crystal, space group, case, theory, result
V2O3F, Imma, at a temperature of 300 K, r²SCAN+U, lattice thermal conductivity 16 W/(m K); isotopically pure lattice thermal conductivity 16 W/(m K); lattice thermal conductivity in 100 nm grains 11 W/(m K); lattice thermal diffusivity 5.4 mm²/s; isochoric heat capacity 2.98 MJ/(m³ K); heat capacity weighted anharmonic linewidth percent of frequency 1.1
Sr2Ca2SbAsO, I4mm, at a temperature of 300 K, r²SCAN+rVV10, lattice thermal conductivity (a) 4.6 W/(m K); lattice thermal conductivity (b) 4.6 W/(m K); lattice thermal conductivity (c) 2.3 W/(m K)
ordered In1.75Ga0.25O3, C2/c, at a temperature of 600 K, r2SCAN, lattice thermal conductivity 4.6 W/(m K); isotopically pure lattice thermal conductivity 4.6 W/(m K); lattice thermal conductivity in 100 nm grains 3.4 W/(m K); lattice thermal diffusivity 1.5 mm²/s; isochoric heat capacity 3.07 MJ/(m³ K); heat capacity weighted anharmonic linewidth percent of frequency 4.4
Sr3SiO, Pnma, at 600 K, r²SCAN+rVV10, lattice thermal conductivity 1.4 W/(m K); isotopically pure lattice thermal conductivity 1.4 W/(m K); lattice thermal conductivity in 100 nm grains 1.3 W/(m K); lattice thermal diffusivity 0.89 mm²/s; isochoric heat capacity 1.61 MJ/(m³ K); heat capacity weighted anharmonic linewidth percent of frequency 6.3